With r2SCAN, we obtain for diamond(110) with a Ti3Ga overlayer an interfacial energy σ of 2.89 J/m2.
Calculations on Si2CGe [Pmc2_1, no. 26] with GFN1-xTB (tight binding) yield an electronic DOS in a window of about ±0.4 eV centered on the Fermi energy of 0.064 states/eV per atom.
Calculations on silicon aluminum oxynitride glass (Al/(Si+Al) = 0.11, N/(N+O) = 0.35) with r²SCAN+rVV10 (remark: a learned potential made the glass; this method failed its lab check; its conductivities tend to be low) yield a vibrational thermal conductivity at 100 K in the Allen–Feldman model of 0.436 W/(m·K), a vibrational thermal conductivity at 150 K in the Allen–Feldman model of 0.662 W/(m·K), a vibrational thermal conductivity at 200 K in the Allen–Feldman model of 0.830 W/(m·K), a vibrational thermal conductivity at 250 K in the Allen–Feldman model of 0.956 W/(m·K), a vibrational thermal conductivity at 400 K in the Allen–Feldman model of 1.18 W/(m·K) and a vibrational thermal conductivity at 500 K in the Allen–Feldman model of 1.26 W/(m·K).
With r²SCAN+U, we obtain for Ni2Mn3Sb(PO4)6 [P1, no. 1] an energy above the convex hull of 55 meV atom⁻¹, a theoretical density of 3.73 g/cm³ and a heat of formation with spin-orbit effects included of -2.153 eV/atom.
Calculations on the Li2SrGeS4(110) surface [I-42m, no. 121] (terminated by a half-occupied layer of Li, with S beneath) with r2SCAN yield a calculated band gap energy at the crystal face of 2.56 eV.
Calculations on Rb3K3Te4S2 [P-62m, no. 189] with r²SCAN+rVV10 yield an electric field gradient (EFG) Vzz at rubidium nuclei of -1.57 ×10²¹ V/m², a ηQ(Rb) of 0.25, a magnitude of e²qQ/h at the Rb site of 5.07 MHz, a highest ν_NQR(Rb) of 2.56 MHz, an electric field gradient (EFG) Vzz at potassium nuclei of -0.40 ×10²¹ V/m² and a ηQ(K) of 0.34.
Calculations on ordered Ge0.5Si0.5O2 [P3_121, no. 152] (temperature: 300 K) with r2SCAN yield a 50% quantile of the κL-weighted phonon frequency distribution of 56 1/cm and a 90% quantile of the κL-weighted phonon frequency distribution of 160 1/cm.
Calculations on Sc2Fe9Ga8 [R-3m] with r2SCAN yield a mean atoms-in-molecules (AIM) basin volume for Sc of 11.3 Å3, a mean atoms-in-molecules (AIM) basin volume for Fe of 13.1 Å3 and a mean atoms-in-molecules (AIM) basin volume for Ga of 16.2 Å3.